DFT results

r2SCAN run on amorphous SiO2/largely crystalline HfO2 with an oxide layer of 75% Ba and 25% Nb (remark: a learned potential made the glass) finished: Vth change = -1.180 V, thickness added by the inserted layer = 3.149 Å, excess energy per cation over the crystalline oxide = -1.322 eV
r2SCAN run on amorphous SiO2/largely crystalline HfO2 with an oxide layer of 75% Lu and 25% Ge (remark: a learned potential made the glass) finished: Vth change = -0.256 V, thickness added by the inserted layer = 2.485 Å, excess energy per cation over the crystalline oxide = 0.191 eV
r2SCAN run on amorphous-SiO2/mostly crystalline HfO2 interface with an oxide layer of Ti and Nb in a 75:25 ratio (remark: a learned potential made the glass) finished: Vth change = -0.107 V, thickness added by the inserted layer = 2.703 Å, excess energy per cation over the crystalline oxide = 0.129 eV